Simulation summary

Q: What does r²SCAN+rVV10 give for monoclinic RhBa4AsI2 (P2/m, #10)?
A: The average Bader volume per Ba atom is 30.1 Å3, the average Bader volume per Rh atom is 40.3 Å3, the average Bader volume per As atom is 45.1 Å3 and the average Bader volume per I atom is 53.6 Å3.

Task: estimate the DFT-r2SCAN result for rhombohedral Be17Zr2 (R-3m, #166).
Answer: NN Be–Be separation 2.11 Å and shortest Zr–Be distance 2.65 Å

Task: estimate the DFT-PBEsol result for tetragonal CaAl2S4 (calcium thioaluminate) (I422, #97).
Answer: static refractive index n(0) averaged over directions 2.297 and refractive index difference ne − no 0.131

Task: estimate the DFT-r2SCAN result for the (10-11) facet of hexagonal Ga4SiC4 (P6_3mc, #186) (remark: may be polar).
Answer: specific surface energy 1.71 J m⁻²

Task: estimate the r²SCAN+U result for tetragonal MnCa4O5 (I4/m, #87).
Answer: energy above the convex hull 16 meV per atom and calculated density 3.72 g/cm³

As measured, TiO2 (phase not stated) has a surface ionisation energy of 7.3 eV.
Q: What does DFT-r2SCAN give for the (021) facet of brookite (titanium(IV) oxide)?
A: The surface ionization potential is 7.65 eV.

Q: What does r²SCAN with HSE06 band edges give for the H interstitial (H_i) in tetragonal Pb4ZrTi3O12 (PZT 25/75) (I4mm, #107) (in the growth regime where the defect forms most readily)?
A: The ΔHf (EF = E_VBM + Eg/2) is 0.82 eV.

Q: What does r²SCAN+rVV10 give for triclinic Nb2F13 (P-1, #2)?
A: The electron density-of-states effective mass is 22 m_0, the effective conduction band density of states (300 K) is 2.7e+21 cm^-3, the separation between the lowest conduction band and the next one of the same spin is 3.38 eV, the energy separation to the opposite-spin conduction band minimum is 3.39 eV, the DOS effective mass m*_DOS (holes) is 36 m_0 and the NV (300 K) is 5.5e+21 cm^-3.

Q: What does DD-RSH-CAM give for the Tm self-interstitial (Tm_i) in tetragonal TmOI (thulium oxide iodide) (P4/nmm, #129) (remark: 4f levels left out)?
A: The (2+/3+) CTL above the VBM is 1.97 eV, the (2+/3+) CTL below the CBM is 3.01 eV, the (+/2+) CTL above the VBM is 3.39 eV, the (+/2+) CTL below the CBM is 1.59 eV, the (0/+) CTL above the VBM is 3.86 eV and the (0/+) CTL below the CBM is 1.12 eV.

Task: estimate the r²SCAN+U result for monoclinic CrSO4F (C2/c, #15) (temp. 300 K).
Answer: cutoff frequency for 50% of the phonon heat transport in 100 nm grains 101 cm⁻¹ and cutoff frequency for 90% of the phonon heat transport in 100 nm grains 378 cm⁻¹

Q: What does DFT-r2SCAN give for a neutral missing Pt atom (v_Pt) (site 3 of 5) in tetragonal Pt12Mn3Hf (P4/mmm, #123) (32-atom simulation cell)?
A: The D(E) averaged from about 0.4 eV below to about 0.4 eV above EF is 0.660 states/eV per atom, the spin polarization ratio near the Fermi energy is 14.06 %, the net spin magnetization integrated over the cell is 27.31 μB and the highest spin moment of any atom is 4.208 μB.

Q: What does r²SCAN+D3(BJ)-ATM give for triclinic CaGe2O5 (-2% (100) biaxial strain)?
A: The energy difference ΔE with respect to the unstrained lattice is 8.948 meV per atom and the ⟨σ∥⟩ (tension positive) is -6.470 GPa.

Task: estimate the DFT-r2SCAN result for rhombohedral GaAu2Na6 (R-3m, #166).
Answer: optical dielectric constant (real part, 633 nm) -5.6 and imaginary part of the relative permittivity at 633 nm 6.8

Task: estimate the DFT-r2SCAN result for hexagonal MgS (magnesium monosulfide) (P6_3mc, #186).
Answer: electron occupation of the 3p subshell per sulfur atom 5.5 and normalized first moment of the occupied S 3p projected density of states about the VBM -1.29 eV

Q: What does HSE06+BSE give for rhombohedral K2H6PbO6 (R-3, #148)?
A: The binding energy E_bind of the lowest momentum-direct exciton is 0.935 eV, the energy of the first bright exciton is 3.010 eV and the refractive index at 589 nm including excitonic effects is 1.867.

Q: What does DFT-HSE06 give for a missing Sb atom (v_Sb) in tetragonal AlPd2Ti2Sb (I-42d, #122)?
A: The (0/+) CTL above the VBM is 0.52 eV, the (0/+) CTL below the CBM is 0.34 eV, the (-/0) CTL above the VBM is 0.56 eV, the (-/0) CTL below the CBM is 0.31 eV, the (2-/-) CTL above the VBM is 0.69 eV and the (2-/-) CTL below the CBM is 0.17 eV.

Q: What does r²SCAN+U give for mullite-type Mn2PrO5?
A: The maximum sphere-projected spin moment ms without 4f moments is 3.28 μB and the min E(other magnetic orders) − min E(altermagnetic orders) is -3.2 meV per magnetic atom.

Q: What does r²SCAN+rVV10 give for a film of tetrairon nitride (100) (Pm-3m) on aluminum antimonide (100) (F-43m), lattice match 2 (remark: this method failed a lab check: work of separation)?
A: The ideal work of separation (W_sep) is 2.47 J m⁻².

Q: What does DFT-r2SCAN give for orthorhombic Al4RuY (Pmma, #51)?
A: The absorption cross section per unit volume of a small sphere in water from 400 to 700 nm is 14 μm²/μm³ and the absorption cross section per unit volume of a small sphere in water from 700 to 1350 nm is 4.5 μm²/μm³.

Task: estimate the DFT-r2SCAN result for the (11-20) facet of hexagonal InNbTaC (P-6m2, #187) (6.3 Å thick layer).
Answer: work function φ 3.80 eV

Task: estimate the DFT-r2SCAN result for orthorhombic AlGaMn2 (Pmmm, #47) (remark: metallic, and in good metals electrons carry most of the heat).
Answer: carrier thermal conductivity LσT at room temperature calculated with PBEsol 46 W/(m K), Pugh's ratio B/G 1.35, longitudinal speed of sound 5.73 km s⁻¹, shear-wave speed cs 3.50 km s⁻¹, mean sound velocity vm 3.86 km s⁻¹, θ_Debye 477 K and κL,min 1.2 W/(m K)

Q: What does DFT-HSE06 give for Rb2Ce(BO3)2 (R-3m)?
A: The calculated band gap is 3.12 eV.

Q: What does DFT-r2SCAN give for tetragonal In3Cs2 (I4/mmm, #139)?
A: The optical dielectric constant (real part, 633 nm) is 3.4 and the imaginary part of the relative permittivity at 633 nm is 20.

Task: estimate the DFT-HSE06 result for rock-salt zirconium(IV) carbide (Fm-3m, #225) (-1.5% (110) biaxial strain).
Answer: D(E) averaged from about 0.2 eV below to about 0.2 eV above EF 0.105 states/eV per atom, energy difference ΔE with respect to the unstrained lattice 10.12 meV per atom and ⟨σ∥⟩ (tension positive) -8.489 GPa

Task: estimate the r²SCAN and HSE06 result for monoclinic Cu2VO7P (Cm, #8).
Answer: electronic contribution to the dielectric constant 3.69, lattice contribution to the static dielectric constant 4.55, n 1.92, birefringence δ 0.203, sub-bandgap reflectance 0.099 and αe 14.9 Å³ per formula unit

Q: What does DFT-r2SCAN give for orthorhombic AlRu3B2 (Pmm2, #25)?
A: The V/N is 11.1 Å³ per atom.

Task: estimate the DFT-r2SCAN result for Na3Mn3FeS8 (R-3m).
Answer: magnetisation μ0M 0.25 T and spin polarisation at the Fermi level 67 %

Q: What does DFT-r2SCAN give for tetragonal GaCaSi (I4_1md, #109)?
A: The resistivity–mean free path product along the worst axis is 18.4 ×10⁻¹⁶ Ω m².

Q: What does r²SCAN+rVV10 shifted to the HSE06 gap give for SrIn2PaCl8 (Pmmm)?
A: The static refractive index n(0) is 1.91, the electronic contribution to the dielectric constant is 3.66, the index of refraction n for 589 nm light is 1.97, the optical anisotropy Δn in the long-wavelength limit is 0.065, the birefringence (λ = 589 nm) is 0.080 and the direct absorption edge (α = 1 μm⁻¹) is 3.28 eV.

Q: What does r²SCAN+rVV10 give for cubic AgFr2SbI6 (Fm-3m, #225)?
A: The E_f is -0.94 eV atom⁻¹.

Task: estimate the DFT-r2SCAN result for tetragonal Mn5CrV4 (P4/mmm, #123).
Answer: ε″ (interband, 3 eV) 22 and ε″ (interband, 5 eV) 9.6

Q: What does r²SCAN+rVV10 and r²SCAN give for monoclinic CdAg2SiTeSe3 (Cm, #8)?
A: The centre wavenumber of the strongest Raman band is 204 cm⁻¹, the percentage of the total Raman spectral area in the strongest line is 44, the absolute Raman efficiency of the dominant peak is 4500 ×10⁻⁹ per cm per sr, the Raman efficiency (total) is 10000 ×10⁻⁹ per cm per sr and the average high-frequency dielectric constant ε∞ is 7.74.